Calculated properties

At the r2SCAN+rVV10 level, Bi3AuBa (Pmn21) shows an energy above hull of 98 meV/atom, a cohesive energy of 3.19 eV/atom, a states at Fermi level of 0.41 per eV per atom, an unenhanced Sommerfeld coefficient of 4.85 mJ/(mol K²), a density of 9.88 g/cm³ and a formation energy with spin-orbit coupling of -0.451 eV/atom.

According to r2SCAN meta-GGA, SnIn2Au3 (Immm) has an energy above hull of 60 meV/atom, a cohesive energy of 3.23 eV/atom, a states at Fermi level of 0.36 per eV per atom, an unenhanced Sommerfeld coefficient of 5.16 mJ/(mol K²), a density of 11.32 g/cm³ and a formation energy with spin-orbit coupling of -0.170 eV/atom.

According to r2SCAN meta-GGA, LiCs2PO4 (Cmc21) has a vibrational entropy (50 K) of 33.6 J/(mol K), a vibrational entropy (100 K) of 80.0 J/(mol K), a vibrational entropy (200 K) of 152.0 J/(mol K), a vibrational entropy (298 K) of 206.4 J/(mol K), a vibrational entropy (600 K) of 321.6 J/(mol K) and a vibrational entropy (1000 K) of 416.8 J/(mol K).

At the PBEsol+DMFT level, Ti2GaN (R-3m) (+2.25% shear strain between [1-100] and [0001]) shows an electronic heat capacity coefficient γ of 5.232 mJ/(mol K²).

At the PBEsol+DMFT level, ZrVSi (P-62m) shows an electronic heat capacity coefficient γ of 26.397 mJ/(mol K²).

According to r2SCAN meta-GGA, CrRhAs (P-62m) has a vibrational entropy (50 K) of 8.1 J/(mol K), a vibrational entropy (100 K) of 30.9 J/(mol K), a vibrational entropy (200 K) of 70.5 J/(mol K), a vibrational entropy (298 K) of 97.8 J/(mol K), a vibrational entropy (600 K) of 148.5 J/(mol K) and a vibrational entropy (1000 K) of 186.3 J/(mol K).

According to PBEsol+DMFT, Rh2LaB2O (I4/mmm) (+3% shear strain between [110] and [001]) has an electronic heat capacity coefficient γ of 5.052 mJ/(mol K²).

According to r2SCAN meta-GGA, Ti4InC2Sb (P-6m2) has an energy above hull of 33 meV/atom, a cohesive energy of 5.64 eV/atom, a states at Fermi level of 0.36 per eV per atom, an unenhanced Sommerfeld coefficient of 6.88 mJ/(mol K²), a density of 6.26 g/cm³ and a formation energy with spin-orbit coupling of -0.775 eV/atom.

At the r2SCAN+rVV10 level, Cs2Se3 (Cmc21) shows an isochoric heat capacity (50 K) of 78.0 J/(mol K), an isochoric heat capacity (100 K) of 104.5 J/(mol K), an isochoric heat capacity (200 K) of 118.5 J/(mol K), an isochoric heat capacity (298 K) of 121.5 J/(mol K), an isochoric heat capacity (600 K) of 124.0 J/(mol K) and an isochoric heat capacity (1000 K) of 124.5 J/(mol K).

At the PBEsol+DMFT level, MgFeCu2N (P4/mmm) shows an electronic heat capacity coefficient γ of 30.895 mJ/(mol K²).

At the r2SCAN meta-GGA level, ordered W0.5Mo0.5Ru (Pmmm) shows a lowest optical phonon at the zone centre (negative if imaginary) of 93.48 cm⁻¹, a mean linear thermal expansion coefficient at 300 K of 7.612 10⁻⁶/K, a mean Grüneisen parameter at 300 K of 2.572, a heat capacity at constant pressure at 300 K of 49.84 J/(mol K) and an entropy at 298.15 K of 71.46 J/(mol K).

At the r2SCAN meta-GGA level, La3Ir2Zn9 (Immm) shows an energy above hull of 61 meV/atom, a cohesive energy of 3.22 eV/atom, a states at Fermi level of 0.57 per eV per atom, an unenhanced Sommerfeld coefficient of 18.9 mJ/(mol K²), a density of 8.75 g/cm³ and a formation energy with spin-orbit coupling of -0.414 eV/atom.